Q: What does DFT-PBEsol give for NbRu5CuAl5 [I-4m2]?
A: The second-order elastic constant C33 is 331.2 GPa, the second-order elastic constant C44 is 111.8 GPa, the Voigt-Reuss-Hill Poisson ratio ν_VRH is 0.283, the vL (polycrystal) is 6.584 km/s, the polycrystalline transverse sound velocity is 3.621 km/s and the ΘD (elastic) is 504.2 K.